Calculated properties

We ran DFT (r2SCAN) on hexagonal Hf₃Ir₂PdAl₃ in #189 and found that its total magnetic moment per formula unit is 0.00 μ_B.
We ran hybrid DFT (HSE06) on zinc-blende beryllium telluride and found that its net magnetic moment is 0.00 μB/formula unit.
We ran DFT (r2SCAN) on Ba2Ag7 in R-3m and found that its net moment per formula unit is 0.00 μB.
We ran DFT (r2SCAN) on tetragonal Zr₁₂Sn₂RuO₂₈(PO₄) in #121 and found that its magnetic moment is 0.00 μB/formula unit.
We ran DFT (r2SCAN) on Au2SiP2 in I-42d and found that its net magnetic moment is 0.00 μB per formula unit.
We ran r2SCAN+rVV10 on triclinic Hg₂AlBr₄ in #2 and found that its total spin moment per formula unit is 0.00 μB.
We ran r2SCAN+rVV10 on NaBO2 in P21/c and found that its total magnetic moment is 0.00 μB/formula unit.
We ran TM on tetragonal Zr₄FePd in #123 (remark: another spin order may be lower) and found that its total spin moment per formula unit is 0.93 μB.
We ran r2SCANh on monoclinic CaV₃O₈ in #12 (remark: the magnetic order is undecided) and found that its total magnetic moment is 1.00 μB per formula unit.
When orthorhombic tungstia in #63 is calculated with DFT (r2SCAN), the magnetic moment is 0.00 μB per formula unit.
When rhombohedral BaBi₂Te₄ in #166 is calculated with rev-vdW-DF2, the total spin moment is 0.00 μB/formula unit.
We ran DFT (r2SCAN) on cubic caesium aluminate in #227 and found that its magnetic moment is 0.00 μB/formula unit.
We ran DFT (r2SCAN) on orthorhombic Mg₂Rh₃Al in #65 and found that its total spin moment per formula unit is 0.00 μB.
We ran WC on cubic MnFe₂In in #225 (remark: doubtful; another spin order may be lower) and found that its total magnetic moment is 3.75 μB per formula unit.
When orthorhombic FeMn₂PtNi₄ in #47 is calculated with HISS (remark: not the ground state), the total spin moment is 15.49 μB/formula unit.
We ran DFT (r2SCAN) on monoclinic Ni₂Pd₈Al in #12 and found that its net magnetic moment is 3.34 μB/formula unit.
When orthorhombic GdAlB₄ in #65 is calculated with DFT (r2SCAN), the net magnetic moment is 0.00 μB per formula unit.
When CrNiRh2 in P4/mmm is calculated with DFT (r2SCAN) (remark: doubtful), the total magnetic moment per formula unit is 0.85 μ_B.
When K2SrTaNb5Cl18 in P1 is calculated with hybrid DFT (HSE06), the total magnetic moment is 0.00 μB per formula unit.
We ran DFT (r2SCAN) on hexagonal rubidium metazirconate in #193 and found that its total magnetic moment is 0.00 μB per formula unit.
We ran DFT-PBEsol on trigonal Tl₂PbO₂ in #164 and found that its magnetic moment per formula unit is 0.00 μB.
When Ba24W7O42(SO6) in Fm-3m is calculated with hybrid DFT (HSE06), the net magnetic moment is 0.00 μB per formula unit.
When Nb2O5 in Pmmn is calculated with rev-vdW-DF2, the net magnetic moment is 0.00 μB per formula unit.
We ran MVS on InMnRh2 in P4/mmm and found that its total magnetic moment is 4.77 μB per formula unit.